Q: What does HSEsol give for MnNaAsO4 (space group I-4) (remark: doubtful)?
A: The direction-averaged hole mass mh (harmonic mean) is 4.402 m0.